TiP-type HfAs / r2SCAN meta-GGA / avg. on-site spring constant k of Hf 158 N/m / avg. on-site spring constant k of As 192 N/m
LiGaI4 (space group P21/c), (012) surface / r2SCAN+rVV10 / surface energy per unit area 0.1 J/m2
ScCrRh₂ (space group No. 123) / r2SCAN + spin-orbit coupling / MAE density -0.87 MJ/m³ / magnetocrystalline energy -0.33 meV per magnetic atom
Nb4WGe3 (space group I4/mcm) / r2SCAN meta-GGA / interband ε2 averaged over 800–2500 nm 37
CaMg₃Si₄O₁₂ (space group No. 5) / r2SCAN meta-GGA / volumetric mass density 3.20 g/cm^3 / energy relative to competing phases 16 meV/atom / cohesive energy Ec 6.11 eV per atom
CdZnGeSe₄ (space group No. 82) / r2SCAN + spin-orbit coupling / r2SCAN+SOC band gap 1.24 eV
WMo₃ (space group No. 166) / r2SCAN meta-GGA / single-axis rms displacement u_rms (W, 298 K) 0.049 Å / single-axis rms displacement u_rms (Mo, 298 K) 0.051 Å
Na₄Pa₃NpN₈ (space group No. 166) / r2SCAN meta-GGA / cohesive energy Ec 5.48 eV per atom / volumetric mass density 7.64 g/cm^3 / spin-orbit-corrected formation energy per atom -1.373 eV per atom
Y₄CoTe (space group No. 62) / r2SCAN meta-GGA / E_form -0.5 eV per atom
BaBe₂CdB₂O₆F₂ (space group No. 147) / HSE06+BSE / lowest direct exciton binding energy 1.180 eV / real part of the complex refractive index at 589 nm with excitonic effects 1.734
LiSrHoSe3 (space group C2/m) / r2SCAN+rVV10 (remark: 4f levels left out) / ΔE_hull 14 meV/atom / volumetric mass density 5.51 g/cm^3
1T-ZrSe2 (space group P-3m1) / HSE06 + spin-orbit coupling / undoped electrical conductivity over relaxation time along the a axis at 600 K 0.0045 ×10¹⁸ per Ω m s / undoped electrical conductivity over relaxation time along the a axis at 900 K 0.12 ×10¹⁸ per Ω m s / relaxation-time-normalized electrical conductivity of the undoped crystal parallel to the c axis at 600 K 0.0034 ×10¹⁸ per Ω m s / relaxation-time-normalized electrical conductivity of the undoped crystal parallel to the c axis at 900 K 0.079 ×10¹⁸ per Ω m s